DFT results

Q: What does r2SCAN+D3(BJ)-ATM+SOC give for SrGaAlS<sub>4</sub> (space group P4/nbm, tetragonal)?
A: The unit cell volume is 327.0 Å³ and the number of atoms in the cell is 14.

Task: estimate the DFT (LDA) result for GaAlP2 (space group P3m1).
Answer: unit cell volume 158.9 Å³, number of formula units Z 2 and volume per atom 19.86 Å³

Task: estimate the DFT (PBEsol) result for Ti<sub>2</sub>NbGeC (space group Cmcm, orthorhombic).
Answer: unit cell volume (20 atoms) 276.2 Å³ and volume per atom 13.81 Å³

Task: estimate the DFT (r2SCAN) result for Tb<sub>5</sub>OsIr (space group Cc, monoclinic).
Answer: unit cell volume 730.0 Å³, number of atoms in the cell 28 and volume per atom 26.07 Å³

Q: What does hybrid DFT (HSE06) give for CaYCuZn (space group F-43m)?
A: The unit cell volume (Z = 4) is 366.5 Å³.

Q: What does DFT (r2SCAN) give for Y<sub>7</sub>Rh<sub>3</sub> (space group P6<sub>3</sub>mc, hexagonal)?
A: The unit cell volume is 520.4 Å³ and the number of atoms in the cell is 20.

Q: What does DFT (PBEsol) give for NiCuSe<sub>2</sub>S<sub>2</sub> (space group P2/m, monoclinic)?
A: The unit cell volume is 99.95 Å³, the number of atoms in the cell is 6 and the volume per atom is 16.66 Å³.

Task: estimate the DFT (PBEsol) result for Ag<sub>2</sub>NiAu (space group Cmmm, orthorhombic).
Answer: unit cell volume (8 atoms) 120.9 Å³ and volume per atom 15.11 Å³

Q: What does CHGNet 0.3.0 (machine-learned potential) give for Dy<sub>2</sub>CN<sub>2</sub>O<sub>2</sub> (space group P-3m1, trigonal)?
A: The unit cell volume is 99.01 Å³ and the number of formula units Z is 1.

Q: What does hybrid DFT (HSE06) give for Ba<sub>2</sub>ThGeO<sub>6</sub> (space group Fm-3m, cubic)?
A: The unit cell volume is 591.6 Å³ and the number of atoms in the cell is 40.

Task: estimate the DFT (r2SCAN) result for VSiC<sub>2</sub> (space group R-3m, rhombohedral).
Answer: unit cell volume (hexagonal axes, Z = 3) 103.8 Å³ and volume per atom 8.650 Å³

Q: What does r2SCAN+D4 give for Ga<sub>5</sub>PBi<sub>2</sub>Sb<sub>2</sub> (space group R3m, rhombohedral)?
A: The unit cell volume (hexagonal axes) is 836.5 Å³ and the number of atoms in the cell is 30.

Task: estimate the r2SCAN+rVV10 result for CaLa<sub>2</sub>Bi<sub>3</sub> (space group Immm, orthorhombic).
Answer: unit cell volume (Z = 2) 428.8 Å³

Task: estimate the DFT (r2SCAN) result for Pb2ZrTiO6 (space group I4/m).
Answer: unit cell volume (20 atoms) 263.5 Å³

Task: estimate the HSEsol result for potassium hexachloroplumbate(IV) (space group Fm-3m, cubic).
Answer: unit cell volume (Z = 4) 1023 Å³

Q: What does r2SCAN+SOC give for YPdZnGe<sub>2</sub> (space group I-4m2, tetragonal)?
A: The unit cell volume is 179.5 Å³ and the number of atoms in the cell is 10.